When V<sub>3</sub>Mn<sub>4</sub>Ga [Pmmm] is calculated with r2SCAN, the total magnetic moment is 4.23 μB per formula unit.

When TaV<sub>3</sub>S<sub>4</sub>Se<sub>4</sub> [P3m1] is calculated with PBEsol (remark: another spin order may be lower), the total magnetic moment is 2.77 μB per formula unit.

When Ag2CdVS2Te2 [Fmm2] is calculated with r2SCAN+rVV10 (remark: another spin order may be lower), the total magnetic moment is 1.11 μB per formula unit.

We ran r2SCAN on Zr<sub>7</sub>OsPd<sub>16</sub>Ga<sub>8</sub> [Fm-3m] (remark: the magnetic order is undecided) and found that its total magnetic moment is 0.00 μB per formula unit.

When MnCrO<sub>2</sub>(OH)<sub>2</sub> [P2<sub>1</sub>/c] is calculated with r2SCAN+U, the total magnetic moment is 7.00 μB per formula unit.

When C<sub>14</sub>H<sub>20</sub>Co<sub>3</sub>N<sub>22</sub>O<sub>10</sub> [P-1] is calculated with r2SCAN+rVV10, the total magnetic moment is 9.00 μB per formula unit.

When Ag<sub>6</sub>Sn<sub>5</sub>Se<sub>8</sub> [P3m1] is calculated with PBE, the total magnetic moment is 0.00 μB per formula unit.

When TiNbO<sub>4</sub> [C2/m] is calculated with r2SCAN+U, the total magnetic moment is 0.00 μB per formula unit.

We ran r2SCAN+rVV10 on K<sub>2</sub>MnO<sub>3</sub> [Cmcm] and found that its total magnetic moment is 0.00 μB per formula unit.

We ran PBE+U on Be<sub>6</sub>GdAu<sub>3</sub>Al [R-3c] (remark: another spin order may be lower) and found that its total magnetic moment is 7.22 μB per formula unit.

We ran r2SCAN+rVV10 on RbCrSnTe<sub>3</sub> [P2<sub>1</sub>/m] and found that its total magnetic moment is 3.0 μB per formula unit.

We ran r2SCAN on Ba2SnRuO6 [P4/mmm] (remark: another spin order may be lower) and found that its total magnetic moment is 2.16 μB per formula unit.

We ran HSEsol on cubic GeTe [Fm-3m] and found that its total magnetic moment is 0.00 μB per formula unit.

When Zn<sub>2</sub>GeSiAs<sub>4</sub> [I-4] is calculated with r2SCAN, the total magnetic moment is 0.00 μB per formula unit.

When Ca<sub>2</sub>Lu<sub>2</sub>S<sub>5</sub> [Amm2] is calculated with r2SCAN+rVV10, the total magnetic moment is 0.00 μB per formula unit.

We ran r2SCAN+rVV10 on RbVO<sub>3</sub> [Pbcm] and found that its total magnetic moment is 0.00 μB per formula unit.

When Sr<sub>2</sub>NbMoO<sub>6</sub> [P2<sub>1</sub>/c] is calculated with r2SCAN+U, the total magnetic moment is 0.00 μB per formula unit.

We ran r2SCAN0 on Na2Ca3(BN2)2(CN2) [P42/nnm] and found that its total magnetic moment is 0.00 μB per formula unit.

When olivine FePO<sub>4</sub> is calculated with r2SCAN+rVV10, the total magnetic moment is 0.00 μB per formula unit.

When Sr4CoHfO8 [Cmmm] is calculated with r2SCAN+U, the total magnetic moment is 0.00 μB per formula unit.

We ran r2SCAN+rVV10 on La<sub>4</sub>P<sub>3</sub>Se [Cmmm] and found that its total magnetic moment is 0.00 μB per formula unit.

We ran r2SCAN on ReCoP<sub>2</sub> [P6<sub>3</sub>/mmc] and found that its total magnetic moment is 0.00 μB per formula unit.

We ran r2SCAN+rVV10 on K<sub>2</sub>NaCoCl<sub>6</sub> [I4/m] and found that its total magnetic moment is 0.00 μB per formula unit.

We ran PBE on Y<sub>3</sub>Os<sub>4</sub>Fe<sub>4</sub>C<sub>6</sub> [Fmmm] and found that its total magnetic moment is 0.00 μB per formula unit.